formula	space group	system	theory	remark	result
Ba2MgSnS5	Cmc21	-	r2SCAN+rVV10	-	energy above hull (E_hull) 72 meV/atom; E_coh 4.42 eV/atom; density 4.12 g/cm3; SOC-corrected formation energy -1.631 eV/atom
Cs2Cu2PdBr6	C2/m	-	r2SCAN+rVV10	-	volume per atom 30 Å³/atom
CeYbS3(100) surface	Cmcm	CeYbS3 termination above CeYbS3	r2SCAN	-	displacement of surface cerium atoms away from the middle of the slab -0.38 angstrom; displacement of surface ytterbium atoms away from the middle of the slab -0.40 angstrom
Fm-3m Pt(111) on Pm-3n V3Si(100)	-	-	r2SCAN+rVV10	-	work of separation (WoS) 5.55 J m⁻²; minimum distance across the interface d_min 2.36 angstrom; work function of Pt minus that of V3Si 2.10 eV
Mg2HgTe3	Cc	Dy replacing Hg (Dy_{Hg})	HSE06	4f levels left out	(+/-) CTL above the VBM 1.78 eV; (+/-) CTL below the CBM 0.29 eV
CdIn6As4Se4	F-43m	temperature: 300	r2SCAN+rVV10	-	LTC in the direction of easiest heat flow at 300 K from the phonon Boltzmann equation at the r2SCAN level 5.31 W m⁻¹ K⁻¹; isotropic average of the lattice thermal conductivity tensor at 300 K without isotopic disorder (phonon Boltzmann equation, r2SCAN meta-GGA) 5.36 W m⁻¹ K⁻¹; proportion of heat-carrying phonon scattering due to four-phonon interactions in an r2SCAN BTE calculation at 300 K 21.1 %; κ-weighted median phonon MFP (r2SCAN, BTE, 300 K) 116.3 nm; phononic thermal conductivity κph parallel to the crystallographic a axis at 300 K from the BTE at the r2SCAN level 5.31 W m⁻¹ K⁻¹; b-axis lattice thermal conductivity at 300 K from the Boltzmann transport equation with r2SCAN 5.31 W m⁻¹ K⁻¹
AgCd2InSe4	I-42m	vanadium replacing In, growth conditions giving the lowest defect formation energy	r2SCAN+rVV10 with HSE06 band edges	-	formation energy (charge +2, Fermi level at VBM) 0.50 eV; formation energy (charge +1, Fermi level at VBM) 0.42 eV; formation energy (charge 0, Fermi level at VBM) 0.77 eV; formation energy (charge -1, Fermi level at VBM) 2.56 eV
Al2TaO5	R-3m	-	r2SCAN	-	density 5.54 g/cm3; ΔE vs. competing phases 350 meV/atom; E_coh 6.48 eV/atom; total DOS at the Fermi energy 0.23 per eV per atom
CsTeSe3	P21/c	Cs vacancy (V_{Cs})	HSE06	-	(0/-) CTL above the VBM 0.03 eV; (0/-) CTL below the CBM 1.28 eV
RbClF	I4/mmm	-	TPSS	-	volume per atom 27 Å³/atom
Ba4MgZn3Ge4	I-42m	-	r2SCAN	-	unit-cell parameter a 6.466 angstrom; cell length c 15.46 angstrom; density 5.448 g/cm3; mean nearest-neighbor separation 2.920 angstrom
Lu4Zn5Ge6	Cmc21	-	r2SCAN	-	worst-axis resistivity scaling figure of merit ρ0 × λ 208 ×10⁻¹⁶ Ω m²